ZrAuSn₂ in P4/mmm by r2SCAN -> absorption of a small sphere in water (400 to 700 nm) 14 μm²/μm³, absorption of a small sphere in water (700 to 1350 nm) 4.6 μm²/μm³
Ti₃IrAl₂C in Fd3̄m by r2SCAN -> absorption of a small sphere in water (400 to 700 nm) 15 μm²/μm³, absorption of a small sphere in water (700 to 1350 nm) 6.3 μm²/μm³
YMn₂C₂ in Fddd by r2SCAN -> absorption of a small sphere in water (400 to 700 nm) 16 μm²/μm³, absorption of a small sphere in water (700 to 1350 nm) 6.0 μm²/μm³
PdCu₄Au in P2₁/m by r2SCAN -> absorption of a small sphere in water (400 to 700 nm) 24 μm²/μm³, absorption of a small sphere in water (700 to 1350 nm) 3.5 μm²/μm³
CuAu₂Te₄ in C2/m by r2SCAN -> absorption of a small sphere in water (400 to 700 nm) 23 μm²/μm³, absorption of a small sphere in water (700 to 1350 nm) 1.9 μm²/μm³
MgScZr₂N₄ in Imma by r2SCAN -> absorption of a small sphere in water (400 to 700 nm) 3.5 μm²/μm³, absorption of a small sphere in water (700 to 1350 nm) 32 μm²/μm³
WMo₃ in Immm by r2SCAN -> absorption of a small sphere in water (400 to 700 nm) 9.1 μm²/μm³, absorption of a small sphere in water (700 to 1350 nm) 4.9 μm²/μm³
VRuGe in P3̄m1 by r2SCAN -> absorption of a small sphere in water (400 to 700 nm) 9.7 μm²/μm³, absorption of a small sphere in water (700 to 1350 nm) 3.9 μm²/μm³
MgAg9Ga2 in P4/mmm by r2SCAN -> absorption of a small sphere in water (400 to 700 nm) 28 μm²/μm³, absorption of a small sphere in water (700 to 1350 nm) 1.2 μm²/μm³
HfTi₄Sn in P6/mmm by r2SCAN -> absorption of a small sphere in water (400 to 700 nm) 13 μm²/μm³, absorption of a small sphere in water (700 to 1350 nm) 3.6 μm²/μm³
LaCu₄P₃ in P4/nmm by r2SCAN -> absorption of a small sphere in water (400 to 700 nm) 9.9 μm²/μm³, absorption of a small sphere in water (700 to 1350 nm) 2.8 μm²/μm³
BaMnC in P4/nmm by r²SCAN+rVV10 -> absorption of a small sphere in water (400 to 700 nm) 25 μm²/μm³, absorption of a small sphere in water (700 to 1350 nm) 7.8 μm²/μm³
LaY₄P₅ in Immm by r2SCAN -> absorption of a small sphere in water (400 to 700 nm) 11 μm²/μm³, absorption of a small sphere in water (700 to 1350 nm) 4.2 μm²/μm³
Cu₂Zn in Cmcm by r2SCAN -> absorption of a small sphere in water (400 to 700 nm) 24 μm²/μm³, absorption of a small sphere in water (700 to 1350 nm) 1.5 μm²/μm³
Ti2PdPt in P4/mmm by r2SCAN -> absorption of a small sphere in water (400 to 700 nm) 17 μm²/μm³, absorption of a small sphere in water (700 to 1350 nm) 4.7 μm²/μm³
SrNi₄Ga₂ in I4/mcm by r2SCAN -> absorption of a small sphere in water (400 to 700 nm) 23 μm²/μm³, absorption of a small sphere in water (700 to 1350 nm) 5.8 μm²/μm³
Pd4Si in P4/nbm by r2SCAN -> absorption of a small sphere in water (400 to 700 nm) 21 μm²/μm³, absorption of a small sphere in water (700 to 1350 nm) 4.7 μm²/μm³
Sr₂Sc₂Bi₂As in I4/mmm by r²SCAN+rVV10 -> absorption of a small sphere in water (400 to 700 nm) 13 μm²/μm³, absorption of a small sphere in water (700 to 1350 nm) 5.4 μm²/μm³
ScTaFe₂ in P4/mmm by r2SCAN -> absorption of a small sphere in water (400 to 700 nm) 9.2 μm²/μm³, absorption of a small sphere in water (700 to 1350 nm) 4.2 μm²/μm³
Rh₂AuZn₃ in P4/mmm by r2SCAN -> absorption of a small sphere in water (400 to 700 nm) 20 μm²/μm³, absorption of a small sphere in water (700 to 1350 nm) 5.1 μm²/μm³
CuAg₁₂Au₃ in P4/mmm by r2SCAN -> absorption of a small sphere in water (400 to 700 nm) 43 μm²/μm³, absorption of a small sphere in water (700 to 1350 nm) 0.51 μm²/μm³
VCr₂ in I4/mmm by r2SCAN -> absorption of a small sphere in water (400 to 700 nm) 7.0 μm²/μm³, absorption of a small sphere in water (700 to 1350 nm) 5.2 μm²/μm³
AuScTe₂ in Amm2 by r²SCAN+rVV10 -> absorption of a small sphere in water (400 to 700 nm) 15 μm²/μm³, absorption of a small sphere in water (700 to 1350 nm) 6.9 μm²/μm³
La₄Sb₂PS in P2/m by r²SCAN+rVV10 -> absorption of a small sphere in water (400 to 700 nm) 11 μm²/μm³, absorption of a small sphere in water (700 to 1350 nm) 4.5 μm²/μm³